First-principles data

MACE-MPA-0 (machine-learned potential) run on In4Ga2As3Sb3 [Amm2] finished: unit cell volume (24 atoms) = 609.4 Å³
PET-OMAD-S (machine-learned potential) run on PbZn3Se2Te2 [Amm2] finished: unit cell volume = 438.4 Å³, number of atoms in the cell = 16
DFT (LDA) run on GaB2N2P [P3m1] finished: unit cell volume (6 atoms) = 56.63 Å³
PET-MAD-S 1.6+D3(BJ) (machine-learned potential) run on Hf4SSe6Te [Pm] finished: volume of the conventional unit cell (12 atoms) = 305.8 Å³
DFT-PBEsol run on Cr3RuAs4 [P2/m] finished: unit cell volume (Z = 1) = 123.8 Å³, volume per atom = 15.48 Å³
DFT-PBEsol run on HfSn3O8 [Pmmm] finished: conventional cell volume (Z = 1) = 130.3 Å³, volume per atom = 10.86 Å³
HSE06+D3(BJ) run on VS2H [R3m] finished: cell volume V (hexagonal axes) = 145.4 Å³, number of formula units Z = 3
PET-OMat-S (machine-learned potential) run on TaCo3 [P63/mmc] finished: unit cell volume (Z = 2) = 96.03 Å³, volume per atom = 12.00 Å³
DFT-PBE run on AuAgCd2 [Fm-3m] finished: volume of the conventional unit cell = 310.6 Å³, number of formula units Z = 4
MACE-MPA-0 (machine-learned potential) run on Ca2TaO4 [Cmce] finished: unit cell volume (28 atoms) = 384.1 Å³
r2SCAN-L run on Hf2InGa [P4/mmm] finished: unit cell volume (4 atoms) = 78.99 Å³
DFT-PBEsol run on MgV2Rh2 [I4/mmm] finished: volume of the conventional unit cell (Z = 2) = 138.0 Å³